Zr<sub>3</sub>Cu<sub>4</sub>Sn<sub>4</sub> (I-42m, no. 121)
functional: r2SCAN
energy above hull: 39 meV/atom
cohesive energy: 4.47 eV/atom
states at Fermi level: 0.03 per eV per atom
unenhanced Sommerfeld coefficient: 0.8 mJ/(mol K²)
density: 7.16 g/cm³
formation energy with spin-orbit coupling: -0.317 eV/atom

Zr<sub>2</sub>CuGe (P2<sub>1</sub>/m, no. 11)
functional: r2SCAN
energy above hull: 60 meV/atom
cohesive energy: 5.37 eV/atom
states at Fermi level: 0.75 per eV per atom
unenhanced Sommerfeld coefficient: 7.04 mJ/(mol K²)
density: 7.22 g/cm³

Sc<sub>3</sub>Zr<sub>3</sub>FeTe<sub>2</sub> (P-62m, no. 189)
functional: r2SCAN
energy above hull: 35 meV/atom
cohesive energy: 4.87 eV/atom
states at Fermi level: 1.03 per eV per atom
unenhanced Sommerfeld coefficient: 21.87 mJ/(mol K²)
density: 6.09 g/cm³
formation energy with spin-orbit coupling: -0.603 eV/atom

TiCuAuIn (F-43m, no. 216)
functional: r2SCAN
energy above hull: 66 meV/atom
cohesive energy: 3.83 eV/atom
states at Fermi level: 0.42 per eV per atom
unenhanced Sommerfeld coefficient: 4.00 mJ/(mol K²)
density: 10.56 g/cm³
formation energy with spin-orbit coupling: -0.245 eV/atom

La5Zr3N8 (R-3m)
functional: r2SCAN
energy above hull: 55 meV/atom
cohesive energy: 6.34 eV/atom
states at Fermi level: 0.26 per eV per atom
unenhanced Sommerfeld coefficient: 9.6 mJ/(mol K²)
density: 7.21 g/cm³

Sc<sub>4</sub>CuGa<sub>3</sub> (Pmm2, no. 25)
functional: r2SCAN
energy above hull: 53 meV/atom
cohesive energy: 4.12 eV/atom
states at Fermi level: 0.65 per eV per atom
unenhanced Sommerfeld coefficient: 12.32 mJ/(mol K²)
density: 4.94 g/cm³

ScMnSb<sub>2</sub> (P4/nmm, no. 129)
functional: r2SCAN
energy above hull: 119 meV/atom
cohesive energy: 3.65 eV/atom
states at Fermi level: 0.24 per eV per atom
unenhanced Sommerfeld coefficient: 2.28 mJ/(mol K²)
density: 6.37 g/cm³
formation energy with spin-orbit coupling: -0.558 eV/atom

HfRhAu (P4/nmm, no. 129)
functional: r2SCAN
energy above hull: 53 meV/atom
cohesive energy: 5.80 eV/atom
states at Fermi level: 0.51 per eV per atom
unenhanced Sommerfeld coefficient: 3.60 mJ/(mol K²)
density: 15.27 g/cm³
formation energy with spin-orbit coupling: -0.740 eV/atom

NaNi<sub>4</sub>P<sub>3</sub> (P4/mmm, no. 123)
functional: r2SCAN
energy above hull: 2 meV/atom
cohesive energy: 4.29 eV/atom
states at Fermi level: 0.58 per eV per atom
unenhanced Sommerfeld coefficient: 10.88 mJ/(mol K²)
density: 5.69 g/cm³

LaFeP2 (P4/nmm)
functional: r2SCAN
energy above hull: 159 meV/atom
cohesive energy: 4.82 eV/atom
states at Fermi level: 0.45 per eV per atom
unenhanced Sommerfeld coefficient: 4.28 mJ/(mol K²)
density: 5.66 g/cm³

Sr<sub>3</sub>Au<sub>4</sub>Al<sub>2</sub> (C2/m, no. 12)
functional: r2SCAN
energy above hull: 23 meV/atom
cohesive energy: 3.65 eV/atom
states at Fermi level: 0.57 per eV per atom
unenhanced Sommerfeld coefficient: 12.15 mJ/(mol K²)
density: 8.17 g/cm³
formation energy with spin-orbit coupling: -0.747 eV/atom

Tm3Rh4Ge13 (Pm-3n)
functional: r2SCAN
energy above hull: 77 meV/atom
states at Fermi level: 0.27 per eV per atom
unenhanced Sommerfeld coefficient: 13.0 mJ/(mol K²)
density: 8.74 g/cm³

Ti<sub>3</sub>CuZn<sub>2</sub> (P4/mmm, no. 123)
functional: r2SCAN
energy above hull: 25 meV/atom
cohesive energy: 3.68 eV/atom
states at Fermi level: 0.56 per eV per atom
unenhanced Sommerfeld coefficient: 7.98 mJ/(mol K²)
density: 6.24 g/cm³

Fe<sub>4</sub>RhPd (F-43m, no. 216)
functional: r2SCAN
energy above hull: 146 meV/atom
cohesive energy: 4.71 eV/atom
states at Fermi level: 0.48 per eV per atom
unenhanced Sommerfeld coefficient: 6.78 mJ/(mol K²)
density: 9.31 g/cm³

Ni8AlB2 (C2/m)
functional: r2SCAN
energy above hull: 100 meV/atom
cohesive energy: 5.08 eV/atom
states at Fermi level: 0.59 per eV per atom
unenhanced Sommerfeld coefficient: 15.2 mJ/(mol K²)
density: 7.86 g/cm³

Ti12Ga3Ge (Pmmm)
functional: r2SCAN
energy above hull: 22 meV/atom
cohesive energy: 4.65 eV/atom
states at Fermi level: 0.88 per eV per atom
unenhanced Sommerfeld coefficient: 33.4 mJ/(mol K²)
density: 5.48 g/cm³

Fe<sub>5</sub>Pt (P4/mmm, no. 123)
functional: r2SCAN
energy above hull: 33 meV/atom
cohesive energy: 4.96 eV/atom
states at Fermi level: 0.54 per eV per atom
unenhanced Sommerfeld coefficient: 7.56 mJ/(mol K²)
density: 10.51 g/cm³
formation energy with spin-orbit coupling: -0.122 eV/atom

Ca<sub>2</sub>Ni<sub>17</sub> (R-3m, no. 166)
functional: r2SCAN
energy above hull: 14 meV/atom
cohesive energy: 4.42 eV/atom
states at Fermi level: 0.94 per eV per atom
unenhanced Sommerfeld coefficient: 42.2 mJ/(mol K²)
density: 7.62 g/cm³

Y<sub>4</sub>CoNi<sub>3</sub> (Pmm2, no. 25)
functional: r2SCAN
energy above hull: 28 meV/atom
cohesive energy: 4.68 eV/atom
states at Fermi level: 0.72 per eV per atom
unenhanced Sommerfeld coefficient: 13.52 mJ/(mol K²)
density: 6.01 g/cm³

KNp<sub>2</sub>S<sub>4</sub> (P2/m, no. 10)
functional: r2SCAN+rVV10
energy above hull: 54 meV/atom
cohesive energy: 5.18 eV/atom
states at Fermi level: 0.19 per eV per atom
unenhanced Sommerfeld coefficient: 3.22 mJ/(mol K²)
density: 5.05 g/cm³
formation energy with spin-orbit coupling: -1.859 eV/atom

La<sub>3</sub>IrPd<sub>2</sub>Sn<sub>3</sub> (P-62m, no. 189)
functional: r2SCAN
energy above hull: 0.0 meV/atom
cohesive energy: 5.07 eV/atom
states at Fermi level: 0.34 per eV per atom
unenhanced Sommerfeld coefficient: 7.29 mJ/(mol K²)
density: 9.16 g/cm³
formation energy with spin-orbit coupling: -0.969 eV/atom

Rh<sub>2</sub>VTe<sub>6</sub> (C2/m, no. 12)
functional: r2SCAN+rVV10
energy above hull: 94 meV/atom
cohesive energy: 3.92 eV/atom
states at Fermi level: 0.38 per eV per atom
unenhanced Sommerfeld coefficient: 8.19 mJ/(mol K²)
density: 7.33 g/cm³
formation energy with spin-orbit coupling: -0.406 eV/atom

TaCrGaC (P-3m1, no. 164)
functional: r2SCAN
energy above hull: 81 meV/atom
cohesive energy: 5.80 eV/atom
states at Fermi level: 0.32 per eV per atom
unenhanced Sommerfeld coefficient: 3.00 mJ/(mol K²)
density: 9.84 g/cm³
formation energy with spin-orbit coupling: -0.328 eV/atom

Pd<sub>2</sub>Bi (Cmcm, no. 63)
functional: r2SCAN
energy above hull: 38 meV/atom
cohesive energy: 3.72 eV/atom
states at Fermi level: 0.50 per eV per atom
unenhanced Sommerfeld coefficient: 3.51 mJ/(mol K²)
density: 12.53 g/cm³
formation energy with spin-orbit coupling: -0.164 eV/atom

CaMgAgZn (F-43m)
functional: r2SCAN
energy above hull: 78 meV/atom
cohesive energy: 2.23 eV/atom
states at Fermi level: 0.50 per eV per atom
unenhanced Sommerfeld coefficient: 4.72 mJ/(mol K²)
density: 4.65 g/cm³

AuRh<sub>2</sub>S<sub>4</sub> (Fd-3m, no. 227)
functional: r2SCAN
energy above hull: 70 meV/atom
cohesive energy: 4.19 eV/atom
states at Fermi level: 0.77 per eV per atom
unenhanced Sommerfeld coefficient: 12.67 mJ/(mol K²)
density: 6.98 g/cm³
formation energy with spin-orbit coupling: -0.467 eV/atom

La<sub>6</sub>SnP<sub>2</sub>Se<sub>3</sub> (C2/m, no. 12)
functional: r2SCAN+rVV10
energy above hull: 32 meV/atom
cohesive energy: 5.60 eV/atom
states at Fermi level: 0.35 per eV per atom
unenhanced Sommerfeld coefficient: 10.0 mJ/(mol K²)
density: 5.92 g/cm³
formation energy with spin-orbit coupling: -1.930 eV/atom

K<sub>3</sub>CrPu<sub>3</sub>S<sub>8</sub> (R-3m, no. 166)
functional: r2SCAN+rVV10
energy above hull: 38 meV/atom
cohesive energy: 4.55 eV/atom
states at Fermi level: 0.51 per eV per atom
unenhanced Sommerfeld coefficient: 18.0 mJ/(mol K²)
density: 4.81 g/cm³
formation energy with spin-orbit coupling: -1.732 eV/atom

Ca<sub>8</sub>PdPt<sub>5</sub> (I-4, no. 82)
functional: r2SCAN
energy above hull: 66 meV/atom
cohesive energy: 4.34 eV/atom
states at Fermi level: 0.33 per eV per atom
unenhanced Sommerfeld coefficient: 11.1 mJ/(mol K²)
density: 6.99 g/cm³
formation energy with spin-orbit coupling: -0.768 eV/atom

Sb<sub>2</sub>As (C2/m, no. 12)
functional: r2SCAN+rVV10
energy above hull: 80 meV/atom
cohesive energy: 2.81 eV/atom
states at Fermi level: 0.41 per eV per atom
unenhanced Sommerfeld coefficient: 2.88 mJ/(mol K²)
density: 6.67 g/cm³
formation energy with spin-orbit coupling: 0.075 eV/atom

Sc<sub>8</sub>Ga<sub>2</sub>Ge (C2/m, no. 12)
functional: r2SCAN
energy above hull: 93 meV/atom
cohesive energy: 4.22 eV/atom
states at Fermi level: 0.61 per eV per atom
unenhanced Sommerfeld coefficient: 15.9 mJ/(mol K²)
density: 3.97 g/cm³

Sr<sub>6</sub>Al<sub>2</sub>Sn (Immm, no. 71)
functional: r2SCAN
energy above hull: 82 meV/atom
cohesive energy: 2.64 eV/atom
states at Fermi level: 0.50 per eV per atom
unenhanced Sommerfeld coefficient: 10.71 mJ/(mol K²)
density: 3.28 g/cm³
formation energy with spin-orbit coupling: -0.286 eV/atom